Q: What does r2SCAN+rVV10 give for C15H17AuBrN5 (P-1)?
A: The main component Vzz of the EFG tensor at Br is 1.12 ×10²¹ V/m², the quadrupole asymmetry parameter for bromine is 0.91, the magnitude of CQ(Br) is 8.36 MHz and the highest Br NQR frequency is 4.73 MHz.